Simulation summary

Q: What does r²SCAN with HSE06 band edges give for the point defect N_Se in Cu2HgSnSeS3 in Cm (under the most favorable growth conditions for the defect)?
A: The midgap formation energy is 3.24 eV.

Q: What does DFT-r2SCAN give for NiCo2IrSe8 in P2/m?
A: The avg. Bader charge (Ni) is 0.59 e, the avg. Bader charge (Co) is 0.58 e, the avg. Bader charge (Ir) is 0.23 e and the avg. Bader charge (Se) is -0.25 e.

Task: estimate the HSE06 + spin-orbit coupling result for the junction between Si1−xGex (x = 0.75) and Si1−xSnx (x = 0.125), coherently strained to (001)-oriented Si0.25Ge0.75.
Answer: calculated band gap Eg of the first layer 0.925 eV

Q: What does DFT-r2SCAN give for Ca9Ge3N2 in P-3m1 (remark: has imaginary modes)?
A: The softest phonon mode frequency (negative if unstable) is -46 cm-1 and the largest phonon frequency in the Brillouin zone is 467 cm-1.

Q: What does r²SCAN + spin-orbit coupling give for K5AlGe8 in R-3m?
A: The spin-orbit-induced spin splitting in the valence band is 0.00 meV, the VB spin-splitting coefficient α is 0.00 eV Å, the CB spin splitting is 0.00 meV and the conduction-band spin-splitting constant α is 0.00 eV Å.

Task: estimate the DFT-r2SCAN result for CaThGe2 in Cmcm.
Answer: ΔEf -0.8 eV/atom

Task: estimate the DFT-r2SCAN result for Ba3Pd7Ge4 in C2/m.
Answer: ΔEf -0.6 eV/atom

Task: estimate the r²SCAN + spin-orbit coupling result for electron carriers in ScB2C2 in Pbam (remark: The undoped crystal's own electrons and holes change the coefficient by 10 μV/K or more up to 10²¹ per cm³ at 300 K, up to 10²¹ at 600 K and up to 10²¹ at 900 K, and the second set's often at heavier doping and lower temperature too. Those values hang on the overlap, and on giving electrons and holes the same relaxation time. r2SCAN can close a real gap).
Answer: Seebeck coefficient S at T = 900 K and doping concentration 1e+18 cm⁻³ -7 μV K⁻¹, Seebeck coefficient S at T = 900 K and doping concentration 1e+19 cm⁻³ -7 μV K⁻¹ and Seebeck coefficient S at T = 900 K and doping concentration 1e+21 cm⁻³ -5 μV K⁻¹

Q: What does r²SCAN+U give for CaMn(BO3)2 in R-3?
A: The calculated min. direct gap is 2.66 eV.

Q: What does r²SCAN+rVV10 give for the (01-12) surface of Hg4ZnTe5 in R3m (ending in Hg over Te, Hg, Te and Zn)?
A: The vacuum work function is 4.0 eV.

Q: What does r²SCAN+rVV10 with HSE06 band edges give for the point defect V_Te in PbSnTe2 in R-3m (under the most favorable growth conditions for the defect) (remark: further charges may be stable)?
A: The midgap formation energy is 1.68 eV.

Task: estimate the DFT-HSE06 result for the (101) facet of ordered Mg0.5Cd0.5Te0.75Se0.25 in C2 (terminated by Mg2Cd2Te3Se over Mg2Cd2Te3Se, from the bulk band edges).
Answer: surface electron affinity 3.8 eV

Task: estimate the DFT-r2SCAN result for Sc4As3S in Cmmm.
Answer: plasma frequency along the a axis 3.9 eV, Drude plasma frequency along b 3.9 eV and ωp (E ∥ c) 3.9 eV

Task: estimate the r²SCAN+rVV10 result for RbTlPaCl6 in P-31c.
Answer: calculated energy band gap 1.3 eV

Q: What does DFT-r2SCAN give for Sc2NiSi in P2_1/m?
A: The mean atomic volume is 17 Å3/atom.

Task: estimate the DFT-PBEsol result for Sc3Ge2Se3 in I4/mmm.
Answer: rigidity modulus 51 GPa and Young's modulus of elasticity 127 GPa

Task: estimate the DFT-r2SCAN result for wollastonite (CaSiO3) in P-1.
Answer: calculated energy band gap 5.6 eV

Q: What does optB88-vdW give for a freestanding sheet of GeSSe in Pmm2 (1-layer slab) (remark: doubtful)?
A: The E_vac − E_VBM is 4.5 eV.

Task: estimate the DFT-r2SCAN result for MnCoSb in P4/nmm.
Answer: spontaneous magnetization 1.18 T and Fermi-level spin polarization 36 %
As measured, MnCoSb (Fm-3m superstructure of C1b) has a saturation moment per atom of 1.27 μB (stoichiometric bulk sample).

Q: What does DFT-r2SCAN give for Ge2SbAs3 in Pbam?
A: The mass density is 5.13 g/cm3, the ΔE vs. competing phases is -2 meV per atom and the cohesion energy is 3.21 eV/atom.

Task: estimate the DFT-r2SCAN result for RbYS4 in P4/nbm.
Answer: shortest S–S bond length 2.11 Å, nearest-neighbour Y–S distance 2.86 Å and nearest-neighbour Rb–S distance 3.44 Å

Q: What does r²SCAN+U+rVV10 give for Pb2WF8 in P-1?
A: The in-plane me* is 43 mₑ, the m*_DOS (electrons) is 20 mₑ, the CB effective density of states at room temperature is 2.2e+21 per cm³, the splitting between the lowest CB and the next like-spin CB is 0.96 eV, the hole eff. mass is 28 mₑ and the in-plane mh* is 31 mₑ.

Task: estimate the r²SCAN+U result for SmCrTeO6 in P-31c.
Answer: average QTAIM atomic volume of Sm 15.9 Å³, average QTAIM atomic volume of Cr 7.7 Å³, average QTAIM atomic volume of Te 8.4 Å³ and average QTAIM atomic volume of O 13.8 Å³

Task: estimate the DFT-PBEsol result for IrCo2Ni8 in C2/m.
Answer: density of electronic states g(E) within roughly 0.4 eV on either side of the Fermi level 1.369 states/eV per atom, spin polarisation of the electronic states near the Fermi level -44.13 % and largest local spin magnetic moment μ_spin 1.739 μB